{"compound": "interface between amorphous Ti0.9Hf0.1O2 and GaN", "method": "dielectric-dependent PBE0", "remark": "a learned potential made the glass", "theoretical electronic band gap of the insulating layer [eV]": 4.670}
{"compound": "amorphous Y0.7Hf0.3O1.65 on GaN", "method": "dielectric-dependent PBE0", "remark": "a learned potential made the glass", "theoretical electronic band gap of the insulating layer [eV]": 5.893}
{"compound": "interface between amorphous Tb0.8Sr0.2O1.4 and 4H-SiC", "method": "dielectric-dependent PBE0", "remark": "a learned potential made the glass; 4f levels left out", "theoretical electronic band gap of the insulating layer [eV]": 5.173}
{"compound": "interface between amorphous Hf0.9B0.1O1.95 and 1L-MoS2", "method": "dielectric-dependent PBE0", "remark": "a learned potential made the glass; this method failed its lab check", "theoretical electronic band gap of the insulating layer [eV]": 6.269}
{"compound": "interface between amorphous Sc0.7Al0.3O1.5 and InSb", "method": "dielectric-dependent PBE0", "remark": "a learned potential made the glass; this method failed its lab check", "theoretical electronic band gap of the insulating layer [eV]": 6.298}
{"compound": "amorphous Hf0.5Ti0.5O1.71N0.19 on Ga2AsSb", "method": "dielectric-dependent PBE0", "remark": "a learned potential made the glass; this method failed its lab check", "theoretical electronic band gap of the insulating layer [eV]": 4.304}
{"compound": "interface between amorphous Hf0.6Ga0.4O1.8 and Si", "method": "dielectric-dependent PBE0", "remark": "a learned potential made the glass; this method failed its lab check", "theoretical electronic band gap of the insulating layer [eV]": 5.776}
{"compound": "interface between amorphous Dy0.8Si0.2O1.6 and GaN", "method": "dielectric-dependent PBE0", "remark": "a learned potential made the glass; 4f levels left out", "theoretical electronic band gap of the insulating layer [eV]": 6.121}
{"compound": "amorphous Si1O1.45N0.36 on 3C-SiC", "method": "dielectric-dependent PBE0", "remark": "a learned potential made the glass; this method failed its lab check", "theoretical electronic band gap of the insulating layer [eV]": 7.395}
{"compound": "amorphous Ti0.6Be0.4O1.16N0.29 on 4H-SiC", "method": "dielectric-dependent PBE0", "remark": "a learned potential made the glass", "theoretical electronic band gap of the insulating layer [eV]": 3.704}
{"compound": "amorphous Si0.7P0.3O2.15 on monolayer WSe2", "method": "dielectric-dependent PBE0", "remark": "a learned potential made the glass; this method failed its lab check", "theoretical electronic band gap of the insulating layer [eV]": 9.369}
{"compound": "interface between amorphous Zr0.9Ta0.1O2.05 and Si", "method": "dielectric-dependent PBE0", "remark": "a learned potential made the glass; this method failed its lab check", "theoretical electronic band gap of the insulating layer [eV]": 5.444}
{"compound": "interface between amorphous Sc0.8Ca0.2O1.4 and In2AsP", "method": "dielectric-dependent PBE0", "remark": "a learned potential made the glass; this method failed its lab check", "theoretical electronic band gap of the insulating layer [eV]": 5.871}
{"compound": "amorphous Al0.6Hf0.4O1.7 on 4H-SiC", "method": "dielectric-dependent PBE0", "remark": "a learned potential made the glass", "theoretical electronic band gap of the insulating layer [eV]": 6.811}